First-principles data

We ran r2SCAN on AuGa<sub>3</sub>Hf<sub>3</sub> (space group C2/m, No. 12) and found that its energy above hull is 36 meV/atom, its cohesive energy is 4.99 eV/atom, its states at Fermi level is 0.60 per eV per atom, its unenhanced Sommerfeld coefficient is 9.87 mJ/(mol K²), its density is 12.21 g/cm³ and its formation energy with spin-orbit coupling is -0.569 eV/atom.

We ran r2SCAN on MoCo8 (space group I4/mmm) and found that its energy above hull is 143 meV/atom, its cohesive energy is 4.68 eV/atom, its states at Fermi level is 0.98 per eV per atom, its unenhanced Sommerfeld coefficient is 20.79 mJ/(mol K²) and its density is 9.24 g/cm³.

When Sc<sub>3</sub>Si (space group P4<sub>2</sub>/n, No. 86) is calculated with r2SCAN, the energy above hull is 36 meV/atom, the cohesive energy is 4.69 eV/atom, the states at Fermi level is 0.94 per eV per atom, the unenhanced Sommerfeld coefficient is 8.88 mJ/(mol K²) and the density is 3.14 g/cm³.

When Nb<sub>4</sub>Pd<sub>4</sub>Pt<sub>3</sub> (space group C2/m, No. 12) is calculated with r2SCAN, the energy above hull is 94 meV/atom, the cohesive energy is 5.89 eV/atom, the states at Fermi level is 0.55 per eV per atom, the unenhanced Sommerfeld coefficient is 14.2 mJ/(mol K²), the density is 13.17 g/cm³ and the formation energy with spin-orbit coupling is -0.506 eV/atom.

We ran r2SCAN on Ca<sub>2</sub>IrRuSn<sub>4</sub> (space group Amm2, No. 38) and found that its energy above hull is 4 meV/atom, its cohesive energy is 4.36 eV/atom, its states at Fermi level is 0.44 per eV per atom, its unenhanced Sommerfeld coefficient is 8.40 mJ/(mol K²), its density is 7.90 g/cm³ and its formation energy with spin-orbit coupling is -0.528 eV/atom.

We ran r2SCAN on Co<sub>3</sub>FeS<sub>4</sub> (space group P-43m, No. 215) and found that its energy above hull is 77 meV/atom, its cohesive energy is 4.28 eV/atom, its states at Fermi level is 0.37 per eV per atom, its unenhanced Sommerfeld coefficient is 6.88 mJ/(mol K²) and its density is 4.13 g/cm³.

When Ir4Zn2GaGe (space group P4/mmm) is calculated with r2SCAN, the energy above hull is 19 meV/atom, the cohesive energy is 5.10 eV/atom, the states at Fermi level is 0.16 per eV per atom, the unenhanced Sommerfeld coefficient is 2.96 mJ/(mol K²), the density is 15.85 g/cm³ and the formation energy with spin-orbit coupling is -0.301 eV/atom.

We ran r2SCAN on AlTi (space group I4<sub>1</sub>/amd, No. 141) and found that its energy above hull is 43 meV/atom, its cohesive energy is 4.54 eV/atom, its states at Fermi level is 0.42 per eV per atom, its unenhanced Sommerfeld coefficient is 1.96 mJ/(mol K²) and its density is 3.83 g/cm³. As measured, AlTi (L1_0, P4/mmm) has a cohesive energy of 4.51 eV per atom. As measured, AlTi (P4/mmm) has a density of 3.91 g/cm³.

When NdSb<sub>2</sub> (space group Cmce, No. 64) is calculated with r²SCAN+rVV10 (remark: 4f levels left out), the energy above hull is 2 meV/atom, the states at Fermi level is 0.25 per eV per atom, the unenhanced Sommerfeld coefficient is 1.77 mJ/(mol K²), the density is 7.34 g/cm³ and the formation energy with spin-orbit coupling is -0.974 eV/atom.

When MgPt<sub>4</sub>Ti<sub>3</sub> (space group Pmma, No. 51) is calculated with r2SCAN, the energy above hull is 44 meV/atom, the cohesive energy is 5.75 eV/atom, the states at Fermi level is 0.55 per eV per atom, the unenhanced Sommerfeld coefficient is 10.48 mJ/(mol K²), the density is 12.71 g/cm³ and the formation energy with spin-orbit coupling is -0.930 eV/atom.

We ran r2SCAN on Pt2NbGa (space group P63/mmc) and found that its energy above hull is 65 meV/atom, its cohesive energy is 5.84 eV/atom, its states at Fermi level is 0.65 per eV per atom, its unenhanced Sommerfeld coefficient is 6.12 mJ/(mol K²), its density is 14.01 g/cm³ and its formation energy with spin-orbit coupling is -0.670 eV/atom.

When Mo<sub>2</sub>P<sub>3</sub> (space group P-6m2, No. 187) is calculated with r2SCAN, the energy above hull is 10 meV/atom, the cohesive energy is 4.89 eV/atom, the states at Fermi level is 0.18 per eV per atom, the unenhanced Sommerfeld coefficient is 2.15 mJ/(mol K²) and the density is 6.07 g/cm³.

When Fe<sub>3</sub>Ir<sub>2</sub>Ni (space group Cmmm, No. 65) is calculated with r2SCAN, the energy above hull is 48 meV/atom, the cohesive energy is 5.61 eV/atom, the states at Fermi level is 0.50 per eV per atom, the unenhanced Sommerfeld coefficient is 7.14 mJ/(mol K²), the density is 13.35 g/cm³ and the formation energy with spin-orbit coupling is -0.125 eV/atom.

We ran r2SCAN on NiRh<sub>2</sub>Ti<sub>2</sub> (space group Cmc2<sub>1</sub>, No. 36) and found that its energy above hull is 114 meV/atom, its cohesive energy is 5.61 eV/atom, its states at Fermi level is 0.55 per eV per atom, its unenhanced Sommerfeld coefficient is 6.45 mJ/(mol K²) and its density is 8.51 g/cm³.

We ran r2SCAN on Al<sub>2</sub>Th<sub>3</sub> (space group P4/mbm, No. 127) and found that its energy above hull is 54 meV/atom, its cohesive energy is 5.25 eV/atom, its states at Fermi level is 1.26 per eV per atom, its unenhanced Sommerfeld coefficient is 14.90 mJ/(mol K²), its density is 9.05 g/cm³ and its formation energy with spin-orbit coupling is -0.269 eV/atom. In experiments on it, the density is 9.02 g/cm³ (tetragonal, powder, X-ray density).

We ran r2SCAN on CuO<sub>14</sub>P<sub>4</sub>Ru<sub>2</sub> (space group P-1, No. 2) and found that its energy above hull is 18 meV/atom, its cohesive energy is 5.16 eV/atom, its states at Fermi level is 0.18 per eV per atom, its unenhanced Sommerfeld coefficient is 8.8 mJ/(mol K²) and its density is 4.02 g/cm³.

When Co<sub>2</sub>Sc<sub>2</sub>Ta (space group Immm, No. 71) is calculated with r2SCAN, the energy above hull is 133 meV/atom, the cohesive energy is 5.21 eV/atom, the states at Fermi level is 0.61 per eV per atom, the unenhanced Sommerfeld coefficient is 7.20 mJ/(mol K²), the density is 7.68 g/cm³ and the formation energy with spin-orbit coupling is -0.120 eV/atom.

We ran r2SCAN on Cu<sub>2</sub>Sc<sub>2</sub>Y (space group Cmcm, No. 63) and found that its energy above hull is 62 meV/atom, its cohesive energy is 4.15 eV/atom, its states at Fermi level is 0.88 per eV per atom, its unenhanced Sommerfeld coefficient is 10.35 mJ/(mol K²) and its density is 5.08 g/cm³.

We ran r2SCAN on NbNi<sub>4</sub>Pt (space group F-43m, No. 216) and found that its energy above hull is 0.0 meV/atom, its cohesive energy is 5.48 eV/atom, its states at Fermi level is 0.51 per eV per atom, its unenhanced Sommerfeld coefficient is 7.26 mJ/(mol K²), its density is 11.9 g/cm³ and its formation energy with spin-orbit coupling is -0.358 eV/atom.

We ran r2SCAN on CaCoNiAs2 (space group I-4m2) and found that its energy above hull is 1 meV/atom, its cohesive energy is 4.10 eV/atom, its states at Fermi level is 0.37 per eV per atom, its unenhanced Sommerfeld coefficient is 4.35 mJ/(mol K²) and its density is 6.25 g/cm³.

When LaRhSi (space group Pnma, No. 62) is calculated with r2SCAN, the energy above hull is 77 meV/atom, the cohesive energy is 5.66 eV/atom, the states at Fermi level is 0.22 per eV per atom, the unenhanced Sommerfeld coefficient is 1.59 mJ/(mol K²) and the density is 7.65 g/cm³.

We ran r2SCAN on Al<sub>4</sub>BaGe<sub>2</sub>Pt (space group R-3m, No. 166) and found that its energy above hull is 1 meV/atom, its cohesive energy is 4.40 eV/atom, its states at Fermi level is 0.35 per eV per atom, its unenhanced Sommerfeld coefficient is 6.64 mJ/(mol K²), its density is 5.58 g/cm³ and its formation energy with spin-orbit coupling is -0.670 eV/atom.

We ran r2SCAN on Pd6Cu5Au (space group Cmmm) and found that its energy above hull is 23 meV/atom, its cohesive energy is 4.06 eV/atom, its states at Fermi level is 0.55 per eV per atom, its unenhanced Sommerfeld coefficient is 15.6 mJ/(mol K²), its density is 11.55 g/cm³ and its formation energy with spin-orbit coupling is -0.101 eV/atom.

We ran r2SCAN on CdLaPd (space group P-62m, No. 189) and found that its energy above hull is 0.0 meV/atom, its cohesive energy is 3.76 eV/atom, its states at Fermi level is 0.70 per eV per atom, its unenhanced Sommerfeld coefficient is 4.95 mJ/(mol K²) and its density is 8.28 g/cm³.

We ran r2SCAN on Au<sub>5</sub>Pd<sub>5</sub>Sr<sub>2</sub> (space group Pmmm, No. 47) and found that its energy above hull is 0.0 meV/atom, its cohesive energy is 3.97 eV/atom, its states at Fermi level is 0.32 per eV per atom, its unenhanced Sommerfeld coefficient is 9.0 mJ/(mol K²), its density is 11.74 g/cm³ and its formation energy with spin-orbit coupling is -0.542 eV/atom.

When AlMgPd<sub>5</sub> (space group P4/mmm, No. 123) is calculated with r2SCAN, the energy above hull is 97 meV/atom, the cohesive energy is 4.22 eV/atom, the states at Fermi level is 0.43 per eV per atom, the unenhanced Sommerfeld coefficient is 7.07 mJ/(mol K²) and the density is 8.82 g/cm³.

We ran r2SCAN on CuLuSi (space group P6<sub>3</sub>/mmc, No. 194) and found that its energy above hull is 0.0 meV/atom, its cohesive energy is 4.98 eV/atom, its states at Fermi level is 0.34 per eV per atom, its unenhanced Sommerfeld coefficient is 2.40 mJ/(mol K²) and its density is 8.50 g/cm³.

We ran r2SCAN on EuGdH<sub>4</sub> (space group P4/mmm, No. 123) and found that its energy above hull is 18 meV/atom, its cohesive energy is 3.28 eV/atom, its states at Fermi level is 0.36 per eV per atom, its unenhanced Sommerfeld coefficient is 5.10 mJ/(mol K²) and its density is 6.48 g/cm³.

We ran r2SCAN on CaGe<sub>2</sub>Pd<sub>4</sub>Y (space group P-6m2, No. 187) and found that its energy above hull is 87 meV/atom, its cohesive energy is 4.57 eV/atom, its states at Fermi level is 0.49 per eV per atom, its unenhanced Sommerfeld coefficient is 9.36 mJ/(mol K²) and its density is 7.72 g/cm³.

When MoCr3B4 (space group Imm2) is calculated with r2SCAN, the energy above hull is 22 meV/atom, the cohesive energy is 5.53 eV/atom, the states at Fermi level is 0.36 per eV per atom, the unenhanced Sommerfeld coefficient is 6.80 mJ/(mol K²) and the density is 6.90 g/cm³.

When AuBPdPt (space group R3m, No. 160) is calculated with r2SCAN, the energy above hull is 71 meV/atom, the cohesive energy is 5.01 eV/atom, the states at Fermi level is 0.24 per eV per atom, the unenhanced Sommerfeld coefficient is 2.32 mJ/(mol K²), the density is 14.66 g/cm³ and the formation energy with spin-orbit coupling is -0.145 eV/atom.

When Ge<sub>2</sub>Nb<sub>2</sub>V (space group P4/mbm, No. 127) is calculated with r2SCAN, the energy above hull is 77 meV/atom, the cohesive energy is 5.49 eV/atom, the states at Fermi level is 0.41 per eV per atom, the unenhanced Sommerfeld coefficient is 4.80 mJ/(mol K²) and the density is 7.93 g/cm³.